First-principles data

amorphous Ti0.7Sr0.3O1.24N0.31 on 4H-SiC by r2SCAN with hybrid band edges (remark: a learned potential made the glass) -> hole barrier 1.35 eV
4H-SiC–a-Sc₀.₅Si₀.₅O₁.₅N₀.₁₇ interface by r2SCAN with hybrid band edges (remark: a learned potential made the glass) -> hole barrier 1.95 eV
MnAl(201) on a CsPbF₃(110) substrate by r2SCAN+rVV10 with HSE06 band edges (remark: this method failed a lab check: a barrier's change between two metals on one substrate) -> hole barrier 0.70 eV
largely disordered TcY–a-Al₂O₃ interface by r2SCAN with HSE06 band edges (remark: a learned potential made the glass; doubtful) -> hole barrier 4.686 eV
Cd₂SeTe(001) with a Ga overlayer by r2SCAN with HSE06 band edges (remark: this method failed a lab check: a barrier's change between two contacts on one III–V crystal; this method failed a lab check: a barrier's change between two nitrides or other such compounds on Si or Ge) -> hole barrier 1.21 eV
crystalline Re3Zn on amorphous HfO2 with 2 O/nm² between them by r2SCAN with HSE06 band edges (remark: a learned potential made the glass; doubtful) -> hole barrier 3.421 eV
Ga₃In–a-ZrO₂ interface by r2SCAN with HSE06 band edges (remark: a learned potential made the glass; doubtful) -> hole barrier 3.895 eV
GaN–a-Mg₀.₆Sr₀.₄O₀.₆₁N₀.₂₆ interface by r2SCAN with hybrid band edges (remark: a learned potential made the glass) -> hole barrier -0.791 eV